First-principles data

When Ta3WB4 (Pm) is calculated with DFT-r2SCAN, the conventional cell volume is 87.92 Å³ and the number of formula units Z is 1. When arsenopyrite-type FeAsTe is calculated with DFT-r2SCAN, the conventional cell volume (Z = 4) is 215.0 Å³ and the volume per atom is 17.92 Å³. We ran r²SCAN+rVV10 on trigonal GeSb (P-3m1, No. 164) and found that its conventional cell volume (12 atoms) is 286.4 Å³. We ran DFT-PBE on tetragonal Rb2TaNbO6 (P4/mmm, No. 123) and found that its conventional cell volume is 134.6 Å³ and its number of atoms in the cell is 10. When cubic CePtSn (F-43m, No. 216) is calculated with DFT-r2SCAN, the conventional cell volume is 299.9 Å³, the number of formula units Z is 4 and the volume per atom is 24.99 Å³. When trigonal Ga3PNSb (P3m1, No. 156) is calculated with DFT-PBE, the conventional cell volume is 125.5 Å³ and the number of formula units Z is 1. When monoclinic Cu3Zn3In (P2_1/m, No. 11) is calculated with DFT-r2SCAN, the conventional cell volume (70 atoms) is 1013 Å³. When orthorhombic Zr2Ru5Si3 (Cmc2_1, No. 36) is calculated with DFT-r2SCAN, the conventional cell volume is 592.8 Å³ and the number of atoms in the cell is 40. When rhombohedral Hg3ZnS3Te (R3m, No. 160) is calculated with DFT-r2SCAN, the conventional cell volume (hexagonal axes) is 634.4 Å³ and the number of formula units Z is 3. When delta-AuSn (P6_3/mmc, No. 194) is calculated with revPBE+D3, the conventional cell volume (Z = 2) is 89.88 Å³. When orthorhombic HfSi3CGe3 (Pmm2, No. 25) is calculated with DFT-r2SCAN, the conventional cell volume (Z = 1) is 156.2 Å³ and the volume per atom is 19.53 Å³. We ran DFT (LDA) on tetragonal WIr2Ni (P4/mmm, No. 123) and found that its conventional cell volume is 53.27 Å³ and its number of formula units Z is 1. We ran DFT-PBEsol on tetragonal Li2AgF6 (P-42_1m, No. 113) and found that its conventional cell volume is 213.3 Å³ and its number of atoms in the cell is 18. We ran DFT-r2SCAN on hexagonal LuTaN2 (P6_3/mmc, No. 194) and found that its conventional cell volume is 92.40 Å³ and its number of formula units Z is 2. When cotunnite-type SnCl2 (Pnma, No. 62) is calculated with r²SCAN+rVV10, the conventional cell volume is 322.9 Å³ and the number of atoms in the cell is 12. We ran DFT-PBE on tetragonal Ca2TiSbO6 (P4/mmm, No. 123) and found that its conventional cell volume is 129.4 Å³ and its number of atoms in the cell is 10.